ordered In0.4Al0.6P0.2As0.8 [I-4m2, tetragonal] (P = 4 GPa) was studied in DFT-PBEsol, where its lowest optical phonon frequency at Γ (imaginary shown as negative) equals 42.96 1/cm.

Within DFT (LDA), Lu3 O1 Zr1 [Pm-3m, cubic] is found to have a lowest optical phonon frequency at Γ (imaginary shown as negative) of 105.5 1/cm.

Mo1 O4 Sr1 [C2/c, monoclinic] was studied in r2SCAN+D3(BJ)-ATM, where its lowest optical phonon frequency at Γ (imaginary shown as negative) equals 71.42 1/cm, its average high-frequency dielectric constant equals 3.576 and its directionally averaged long-wavelength refractive index equals 1.891. In the lab, Mo1 O4 Sr1 (I41/a) shows a refractive index of 1.91 (at 589 nm).

Within DFT-PBEsol, CaMn2Bi2 [P21/m] (remark: not the ground state) is found to have a lowest optical phonon frequency at Γ (imaginary shown as negative) of 43.17 1/cm.

MgIn2SnAs4 [I-42m] (+1.5% biaxial strain in the (001) plane) was studied in hybrid DFT (HSE06), where its lowest optical phonon frequency at Γ (imaginary shown as negative) equals 63.98 1/cm.

Within optB88-vdW, Mg5 Pd1 [P-62m, hexagonal] is found to have a lowest optical phonon frequency at Γ (imaginary shown as negative) of 88.39 1/cm.

As1 K1 Li1 Na1 [R3m, rhombohedral] was studied in MACE-MPA-0 (machine-learned potential), where its lowest optical phonon frequency at Γ (imaginary shown as negative) equals 80.23 1/cm.

Nb6GaAl [P-6m2] was studied in MACE-MPA-0 (machine-learned potential), where its lowest optical phonon frequency at Γ (imaginary shown as negative) equals -27.35 1/cm.

Within DFT-PBEsol, Co1 Ni3 Sc6 Zn2 [I4mm, tetragonal] (under biaxial strain of -0.8% in the (001) plane) is found to have a lowest optical phonon frequency at Γ (imaginary shown as negative) of 84.09 1/cm.

ordered Rb2Se0.5Te0.5 [R-3m, rhombohedral] was studied in DFT (r2SCAN), where its lowest optical phonon frequency at Γ (imaginary shown as negative) equals 34.65 1/cm, its average high-frequency dielectric constant equals 3.162, its directionally averaged long-wavelength refractive index equals 1.778 and its birefringence Δn (ne − no) equals 0.001.

Within DFT-PBEsol, Al5 In1 P3 Sb3 [P3m1, trigonal] is found to have a lowest optical phonon frequency at Γ (imaginary shown as negative) of 27.96 1/cm.

Ti3Zn [P63/mmc] was studied in hybrid DFT (HSE06), where its lowest optical phonon frequency at Γ (imaginary shown as negative) equals -79.65 1/cm.

Within DFT (r2SCAN), Lu3 Zr1 [Pm-3m, cubic] (using the Sc3Zr cell parameters) is found to have a lowest optical phonon frequency at Γ (imaginary shown as negative) of 111.3 1/cm, a dimensionless electron–phonon coupling λel-ph of 0.710 and an electron mean free path at 300 K of 2.329 nm.

Be1 Cd1 S1 Se1 [P3m1, trigonal] was studied in DFT-PBEsol, where its lowest optical phonon frequency at Γ (imaginary shown as negative) equals 21.53 1/cm.

C1 Ru1 Ti1 W1 [P-6m2, hexagonal] was studied in SevenNet-l3i5 (machine-learned potential), where its lowest optical phonon frequency at Γ (imaginary shown as negative) equals 45.87 1/cm.

Within DFT (r2SCAN), Al2 B1 N3 [Cc, monoclinic] (under biaxial strain of +1% in the (100) plane) is found to have a lowest optical phonon frequency at Γ (imaginary shown as negative) of 258.5 1/cm, an average high-frequency dielectric constant of 4.505 and a directionally averaged long-wavelength refractive index of 2.123.